{"compound": "BaCuB2O5", "space_group": "C2", "method": "r2SCAN+U", "K_0 [GPa]": 62}
{"compound": "CoInTiSe3", "space_group": "P21/m", "method": "r2SCAN meta-GGA", "K_0 [GPa]": 29}
{"compound": "MgHg2Te3", "space_group": "Cc", "method": "r2SCAN+rVV10", "K_0 [GPa]": 41}
{"compound": "Na2(NH3)2B12H12", "space_group": "P-3m1", "method": "r2SCAN+rVV10", "K_0 [GPa]": 17}
{"compound": "ThNi4B", "space_group": "P6/mmm", "method": "r2SCAN meta-GGA", "K_0 [GPa]": 180}
{"compound": "Sn2WO5", "space_group": "P21/c", "method": "r2SCAN+rVV10", "K_0 [GPa]": 33}
{"compound": "Pd3Cd", "space_group": "Pm-3m", "method": "PET-OMAD-S (machine-learned potential)", "K_0 [GPa]": 157}
{"compound": "MgSnF6", "space_group": "P312", "method": "r2SCAN meta-GGA", "K_0 [GPa]": 53}
{"compound": "Sb2O2ClF", "space_group": "Pc", "method": "r2SCAN+rVV10", "K_0 [GPa]": 26}
{"compound": "Ag3AuIn8", "space_group": "Pm-3m", "method": "r2SCAN meta-GGA", "K_0 [GPa]": 57}
{"compound": "ScPtBi", "space_group": "F-43m", "method": "DFT-LDA", "K_0 [GPa]": 118}
{"compound": "C30H24CoN4O8", "space_group": "P-1", "method": "r2SCAN+rVV10", "K_0 [GPa]": 20}
{"compound": "Ag2GaAlSe4", "space_group": "I-4", "method": "r2SCAN+rVV10", "K_0 [GPa]": 60}
{"compound": "ZrOSe", "space_group": "P4/nmm", "method": "r2SCAN meta-GGA", "K_0 [GPa]": 151}
{"compound": "Nb2V3Mo2", "space_group": "R-3m", "method": "SevenNet-0 (machine-learned potential)", "K_0 [GPa]": 197}
{"compound": "NiNb4", "space_group": "C2/m", "method": "MACE-MPA-0 (machine-learned potential)", "K_0 [GPa]": 182}
{"compound": "Ag2NiCr3Se8", "space_group": "R-3m", "method": "r2SCAN meta-GGA", "K_0 [GPa]": 74}
{"compound": "KHoBeF6", "space_group": "P21/m", "method": "r2SCAN meta-GGA", "K_0 [GPa]": 55}
{"compound": "C26H30Co2N16O6", "space_group": "P-1", "method": "r2SCAN+rVV10", "K_0 [GPa]": 18}
{"compound": "La2Rh4NiPdB2", "space_group": "I4/mmm", "method": "MACE-MPA-0 (machine-learned potential)", "K_0 [GPa]": 145}
{"compound": "La8Ge5Sb", "space_group": "I-4", "method": "r2SCAN meta-GGA", "K_0 [GPa]": 52}
{"compound": "SrAsP2", "space_group": "P-1", "method": "r2SCAN meta-GGA", "K_0 [GPa]": 48}
{"compound": "Ni5Pd", "space_group": "Pmmn", "method": "r2SCAN meta-GGA", "K_0 [GPa]": 208}
{"compound": "BaMnF4", "space_group": "Cmc21", "method": "SCAN, Reuss's bound, as under hydrostatic pressure", "K_0 [GPa]": 54}